Calculated properties

Ag2F5 (C2/c) by DFT (r2SCAN) → product of resistivity and electron mean free path along the least favourable axis 103 ×10⁻¹⁶ Ω m²
Ca2MgAg3Ga4 (P-4m2) by DFT (r2SCAN) → product of resistivity and electron mean free path along the least favourable axis 15.6 ×10⁻¹⁶ Ω m²
Hf5MoFe4 (P4/mmm) by DFT (r2SCAN) → product of resistivity and electron mean free path along the least favourable axis 53.1 ×10⁻¹⁶ Ω m²
LiPbMnCl6 (P-31c) by r2SCAN+U → product of resistivity and electron mean free path along the least favourable axis 147 ×10⁻¹⁶ Ω m², transport spin polarization P_t 100 %
mercuric oxide (I4/mmm) by DFT (r2SCAN) → product of resistivity and electron mean free path along the least favourable axis 113 ×10⁻¹⁶ Ω m²
CrRh6In5 (Cmmm) by DFT (r2SCAN) → product of resistivity and electron mean free path along the least favourable axis 31.8 ×10⁻¹⁶ Ω m²
Tl2CaIrO6 (P21/c) by DFT (r2SCAN) → product of resistivity and electron mean free path along the least favourable axis 72.2 ×10⁻¹⁶ Ω m², transport spin polarization P_t -24 %
Ba3Ag2Si4 (C2/m) by DFT (r2SCAN) → product of resistivity and electron mean free path along the least favourable axis 83.0 ×10⁻¹⁶ Ω m², transport spin polarization P_t -1 %